Computed values

## NiRu$_{6}$Mo$_{3}$ in P3m1, no. 156
PET-OMat-S (machine-learned potential) results
cell volume V: 141.8 Å³
number of atoms in the cell: 10
volume per atom: 14.18 Å³

## Ga$_{2}$ZnBaSi in I-4m2, no. 119
r2SCAN meta-GGA results
cell volume V: 214.9 Å³
number of formula units Z: 2

## TiCo$_{2}$Si$_{2}$ in I4/mmm, no. 139
HSE12s results
cell volume V: 122.3 Å³
number of atoms in the cell: 10
volume per atom: 12.23 Å³

## Ti$_{2}$Ge in I4/mcm, no. 140
r2SCAN meta-GGA results
cell volume V (12 atoms): 193.7 Å³